Calculated properties

1. Cd₄ZnSe₂Te₃ (R3m): HSE06 unit cell volume (hexagonal axes, 30 atoms) 946.0 Å³
2. TiNb₂Se (P4/nmm): r2SCAN unit-cell volume 151.0 Å³, number of atoms in the cell 8, volume per atom 18.88 Å³